Calculated properties

Within r2SCAN, Cs3BiF6 in Fm-3m is found to have a unit cell volume (Z = 4) of 1028 Å³. RaSi2O5 in Pnma was studied in HSE06, where its unit cell volume equals 511.0 Å³ and its number of formula units Z equals 4. Th3Sc in Pm-3m was studied in r2SCAN, where its unit cell volume equals 122.6 Å³ and its number of atoms in the cell equals 4. La4Ir3Ge in Pmm2 was studied in r2SCAN, where its unit cell volume equals 198.2 Å³ and its number of formula units Z equals 1. Within LDA, Zr6AlN in R-3 is found to have a unit cell volume (hexagonal axes) of 453.5 Å³ and a number of formula units Z of 3. Within r2SCAN, Sc5Ir6Sn in Immm is found to have a unit cell volume of 398.6 Å³, a number of atoms in the cell of 24 and a volume per atom of 16.61 Å³. Within r2SCAN, Sr3CaZn4O8 in Pm is found to have a unit cell volume of 214.7 Å³ and a number of formula units Z of 1. KH2N in Cm was studied in HSE06, where its unit cell volume (Z = 2) equals 114.0 Å³ and its volume per atom equals 14.25 Å³. κ-Zr9Mo4O3 was studied in r2SCAN, where its unit cell volume equals 550.7 Å³, its number of formula units Z equals 2 and its volume per atom equals 17.21 Å³. CuAlBr4 in I-4 was studied in r2SCAN, where its unit cell volume equals 354.3 Å³ and its number of atoms in the cell equals 12. Within PBEsol, ordered Hf0.5Ti0.5N in P-3m1 is found to have a unit cell volume (4 atoms) of 43.06 Å³. zinc-blende barium sulphide was studied in PET-OMAD-S (machine-learned potential), where its unit cell volume equals 338.3 Å³, its number of atoms in the cell equals 8 and its volume per atom equals 42.29 Å³. ordered Na0.5Li0.5CuSe in Immm was studied in PET-OMat-S+D3(BJ) (machine-learned potential), where its unit cell volume equals 564.5 Å³, its number of atoms in the cell equals 24 and its volume per atom equals 23.52 Å³. Within PET-MAD-S 1.6+D3(BJ) (machine-learned potential), Be2Zn2TeSe3 in Pm is found to have a unit cell volume (8 atoms) of 166.6 Å³. CaFeO2 in C2/m was studied in PET-OMat-S (machine-learned potential), where its unit cell volume equals 102.4 Å³ and its number of atoms in the cell equals 8. Within r2SCAN, Sc5Cu2In4 in Pbam is found to have a unit cell volume of 445.1 Å³ and a number of formula units Z of 2.